| Formula | Symmetry | Theory | Lowest Γ-point phonon frequency excluding acoustic modes (imaginary reported as negative) [cm^-1] | Isotropically averaged linear thermal expansion coefficient (TEC) at 300 K [×10⁻⁶ K⁻¹] | α_⊥c(300 K) [×10⁻⁶ K⁻¹] | c-axis coefficient of thermal expansion (CTE) at 300 K [×10⁻⁶ K⁻¹] | Heat-capacity-weighted average of the mode Grüneisen parameters at 300 K | Heat capacity C_p at 300 K [J/(mol K)] |
|---|---|---|---|---|---|---|---|---|
| 2H-copper scandium oxide (CuScO2) | P6₃/mmc, no. 194 | GGA-PBEsol | 51.87 | 2.443 | 5.619 | -3.910 | 0.397 | 78.76 |